Calculated properties

Within SG4, BaAg2SiS3Se (P1) is found to have a unit cell volume of 182.3 Å³ and a number of atoms in the cell of 8.
Nb3Te2 (C2/m) was studied in r²SCAN+rVV10, where its unit cell volume (30 atoms) equals 627.9 Å³.